Computed values

Q: What does r²SCAN with HSE06 band edges give for In vacancy in CuInHfS4 (space group Imma) (in the growth that favours it most) (remark: further charges may be stable)?
A: The defect formation energy ΔH$_{D}$,q (q = +1, E$_{F}$ = E$_{V}$) is 1.92 eV, the defect formation energy ΔH$_{D}$,q (q = -1, E$_{F}$ = E$_{V}$) is 2.94 eV, the defect formation energy ΔH$_{D}$,q (q = -2, E$_{F}$ = E$_{V}$) is 3.76 eV and the defect formation energy ΔH$_{D}$,q (q = -3, E$_{F}$ = E$_{V}$) is 4.00 eV.

Q: What does r²SCAN with HSE06 band edges give for oxygen-site carbon in monoclinic Zn$_{3}$O(SO$_{4}$)$_{2}$ (zinc oxysulfate) (space group P2$_{1}$/m) (2e (0.63, 0.25, 0.26), under optimal growth conditions for forming this defect)?
A: The defect formation energy ΔH$_{D}$,q (q = +2, E$_{F}$ = E$_{V}$) is 0.26 eV, the defect formation energy ΔH$_{D}$,q (q = +1, E$_{F}$ = E$_{V}$) is 2.01 eV, the defect formation energy ΔH$_{D}$,q (q = 0, E$_{F}$ = E$_{V}$) is 4.40 eV, the defect formation energy ΔH$_{D}$,q (q = -1, E$_{F}$ = E$_{V}$) is 8.44 eV and the defect formation energy ΔH$_{D}$,q (q = -2, E$_{F}$ = E$_{V}$) is 12.68 eV.

Task: estimate the r²SCAN with HSE06 band edges result for antisite tin on the zinc sublattice in cubic BaZn$_{3}$Sn$_{4}$O$_{12}$ (space group Im$\bar{3}$) (in the growth limit that most favours this defect) (remark: further charges may be stable).
Answer: defect formation energy ΔH$_{D}$,q (q = +2, E$_{F}$ = E$_{V}$) -5.26 eV and defect formation energy ΔH$_{D}$,q (q = +1, E$_{F}$ = E$_{V}$) -2.34 eV

Task: estimate the r²SCAN with HSE06 band edges result for Sb vacancy in IrSbTe (space group P213) (in the growth that favours it most) (remark: further charges may be stable).
Answer: defect formation energy ΔH$_{D}$,q (q = +1, E$_{F}$ = E$_{V}$) 2.67 eV, defect formation energy ΔH$_{D}$,q (q = 0, E$_{F}$ = E$_{V}$) 3.29 eV and defect formation energy ΔH$_{D}$,q (q = -1, E$_{F}$ = E$_{V}$) 4.32 eV

Task: estimate the r²SCAN with HSE06 band edges result for titanium-site aluminum in hexagonal Mg$_{2}$Ti$_{3}$O$_{8}$ (space group P6$_{3}$mc) (in the growth limit that most favours this defect) (remark: further charges may be stable).
Answer: defect formation energy ΔH$_{D}$,q (q = 0, E$_{F}$ = E$_{V}$) 1.63 eV and defect formation energy ΔH$_{D}$,q (q = -1, E$_{F}$ = E$_{V}$) 2.88 eV

Task: estimate the r²SCAN with HSE06 band edges result for a phosphorus-site vacancy in tetragonal BeZnSi$_{2}$P$_{4}$ (space group I$\bar{4}$) (in the growth limit that most favours this defect).
Answer: defect formation energy ΔH$_{D}$,q (q = +1, E$_{F}$ = E$_{V}$) 1.57 eV, defect formation energy ΔH$_{D}$,q (q = 0, E$_{F}$ = E$_{V}$) 2.54 eV, defect formation energy ΔH$_{D}$,q (q = -1, E$_{F}$ = E$_{V}$) 3.94 eV, defect formation energy ΔH$_{D}$,q (q = -2, E$_{F}$ = E$_{V}$) 6.22 eV and defect formation energy ΔH$_{D}$,q (q = -3, E$_{F}$ = E$_{V}$) 8.63 eV

Q: What does r²SCAN with HSE06 band edges give for Cl on O's site in hexagonal InGaO3 (space group P63/mmc) (site 4f at 1/3 2/3 0.09, in the growth that favours it most) (remark: further charges may be stable)?
A: The defect formation energy ΔH$_{D}$,q (q = 0, E$_{F}$ = E$_{V}$) is 2.40 eV.

Q: What does r²SCAN with HSE06 band edges give for silicon-site aluminum in devitrite (Na$_{2}$Ca$_{3}$Si$_{6}$O$_{16}$) (2i site, fractional coordinates 0.11, 0.9, 0.86, growth regime where this defect forms most readily) (remark: further charges may be stable)?
A: The defect formation energy ΔH$_{D}$,q (q = 0, E$_{F}$ = E$_{V}$) is 1.84 eV and the defect formation energy ΔH$_{D}$,q (q = -1, E$_{F}$ = E$_{V}$) is 3.87 eV.

Task: estimate the r²SCAN with HSE06 band edges result for a silver-site vacancy in tetragonal AgCu$_{2}$PS$_{4}$ (space group I$\bar{4}$2m) (in the growth limit that most favours this defect).
Answer: defect formation energy ΔH$_{D}$,q (q = 0, E$_{F}$ = E$_{V}$) 0.54 eV and defect formation energy ΔH$_{D}$,q (q = -1, E$_{F}$ = E$_{V}$) 0.64 eV

Task: estimate the r²SCAN with HSE06 band edges result for phosphorus-site selenium in marcasite-type iron diphosphide (in the growth limit that most favours this defect) (remark: further charges may be stable).
Answer: defect formation energy ΔH$_{D}$,q (q = +1, E$_{F}$ = E$_{V}$) -0.46 eV

Task: estimate the r²SCAN with HSE06 band edges result for magnesium-site zinc in orthorhombic MgSeO$_{4}$ (magnesium selenate) (space group Pnma) (reservoirs: phases into which the host would decompose).
Answer: defect formation energy ΔH$_{D}$,q (q = 0, E$_{F}$ = E$_{V}$) 0.27 eV

Task: estimate the r²SCAN with HSE06 band edges result for oxygen-site chlorine in cubic Y$_{3}$ScO$_{6}$ (space group Ia$\bar{3}$) (in the growth limit that most favours this defect).
Answer: defect formation energy ΔH$_{D}$,q (q = +1, E$_{F}$ = E$_{V}$) -2.67 eV and defect formation energy ΔH$_{D}$,q (q = -1, E$_{F}$ = E$_{V}$) 6.92 eV